Computed values

BST 50/50 (space group R3m, #160) | LDA | unit-cell volume (hexagonal axes) 356.0 Å³ | number of atoms in the cell 30
Ir₂Si (space group Fm3̄m, #225) | LAK | cell volume 180.7 Å³ | number of formula units Z 4 | volume per atom 15.05 Å³
hexagonal close-packed zinc metal | PBEsol | unit cell volume 28.08 Å³ | number of atoms in the cell 2
cubic tripotassium bismuthide | PBE | unit cell volume 664.6 Å³ | number of atoms in the cell 16
Pb₆S₃Se₂Te (space group P3m1, #156) | HISS | cell volume V 428.5 Å³ | number of formula units Z 1
MnAl₂Ga (space group P6₃/mmc, #194) | PET-OMat-S (machine-learned potential) | unit cell volume 120.8 Å³ | number of formula units Z 2
CdSnSi₂O₇ (space group C2, #5) | r2SCAN | unit cell volume 262.2 Å³ | number of atoms in the cell 22
Ag₃Pd (space group Pm3̄m, #221) | MACE-MPA-0 (machine-learned potential) | cell volume 68.96 Å³ | number of atoms in the cell 4
fcc wolfram | PBEsol | unit cell volume (4 atoms) 64.02 Å³
Rh₄Sb₃As (space group Pm, #6) | r2SCAN | unit cell volume (8 atoms) 143.3 Å³
B6O (space group R-3m) | LDA | volume of the unit cell (hexagonal axes, Z = 6) 298.2 Å³
γ-titanium monoaluminide | MACE-MPA-0 (machine-learned potential) | unit-cell volume 32.68 Å³ | number of atoms in the cell 2